We ran DFT-r2SCAN on Ga2MgSr2 (space group C2/m, no. 12) and found that its elastic constant (C46) is 3.4 GPa.

When Mn3Ti3Sb2O16 (space group P1) is calculated with r2SCAN+U, the elastic constant (C45) is -1.9 GPa, the elastic constant (C46) is 3.6 GPa and the elastic constant (C56) is 0.4 GPa.

When SnB4O7 (space group Pmn21) is calculated with DFT-r2SCAN, the elastic constant (C11) is 298 GPa, the elastic constant (C12) is 69.7 GPa, the elastic constant (C13) is 52.5 GPa, the elastic constant (C22) is 332 GPa, the elastic constant (C23) is 45.1 GPa and the elastic constant (C33) is 353 GPa.

We ran DFT-r2SCAN on Cu3PdSc4 (space group P4/mmm, no. 123) and found that its elastic constant (C11) is 148 GPa, its elastic constant (C12) is 77.1 GPa, its elastic constant (C13) is 79.0 GPa, its elastic constant (C33) is 146 GPa, its elastic constant (C44) is 47.7 GPa and its elastic constant (C66) is 51.3 GPa.

When Sn4InSr2 (space group P2_1/m, no. 11) is calculated with DFT-r2SCAN, the elastic constant (C46) is 3.0 GPa.

We ran DFT-r2SCAN on Rh2CuAg3O6 (space group C2/m, no. 12) and found that its elastic constant (C46) is -2.0 GPa.

When NiScLaP2 (space group P6_3mc, no. 186) is calculated with DFT-r2SCAN, the elastic constant (C11) is 202 GPa, the elastic constant (C12) is 74.6 GPa, the elastic constant (C13) is 63.6 GPa, the elastic constant (C33) is 193 GPa and the elastic constant (C44) is 78.0 GPa.

When ZnMgTe2 (space group Pmn2_1, no. 31) is calculated with r2SCAN+rVV10 and r2SCAN, the elastic constant (C44) is 24.5 GPa, the elastic constant (C55) is 24.1 GPa and the elastic constant (C66) is 10.8 GPa.

We ran DFT-r2SCAN on In3Y7N2 (space group Cmmm, no. 65) and found that its elastic constant (C11) is 159 GPa, its elastic constant (C12) is 39.1 GPa, its elastic constant (C13) is 42.3 GPa, its elastic constant (C22) is 123 GPa, its elastic constant (C23) is 41.9 GPa and its elastic constant (C33) is 175 GPa.

When orthorhombic barium chloride (space group Pnma, no. 62) is calculated with r2SCAN+rVV10, the elastic constant (C11) is 50.0 GPa, the elastic constant (C12) is 26.8 GPa, the elastic constant (C13) is 25.0 GPa, the elastic constant (C22) is 52.0 GPa, the elastic constant (C23) is 29.9 GPa and the elastic constant (C33) is 65.9 GPa.

When Ni3Ti2Te3O16 (space group Cm) is calculated with r2SCAN+U, the elastic constant (C11) is 199 GPa, the elastic constant (C12) is 77.1 GPa, the elastic constant (C13) is 50.1 GPa, the elastic constant (C22) is 257 GPa, the elastic constant (C23) is 62.0 GPa and the elastic constant (C33) is 125 GPa.

We ran DFT-r2SCAN on K3NS2O6·H2O (space group P-1) and found that its elastic constant (C11) is 60.5 GPa, its elastic constant (C12) is 16.3 GPa, its elastic constant (C13) is 18.6 GPa, its elastic constant (C22) is 48.4 GPa, its elastic constant (C23) is 22.1 GPa and its elastic constant (C33) is 37.7 GPa.